Simulation summary

With r2SCAN+rVV10, we obtain for BaCu₂BiSb (P4/nmm) a nearest neighbours (Cu–Sb) of 2.58 Å, a nearest neighbours (Cu–Bi) of 2.80 Å and a nearest neighbours (Ba–Cu) of 3.45 Å.

Calculations on Hf₃Mn₂Al₆ (Pmmn) with r2SCAN yield a nearest neighbours (Mn–Al) of 2.52 Å, a nearest neighbours (Al–Al) of 2.58 Å and a nearest neighbours (Hf–Al) of 2.79 Å.

With r2SCAN, we obtain for NaPbInF6 (P42nm) a nearest neighbours (In–F) of 2.08 Å, a nearest neighbours (Na–F) of 2.30 Å and a nearest neighbours (Pb–F) of 2.40 Å.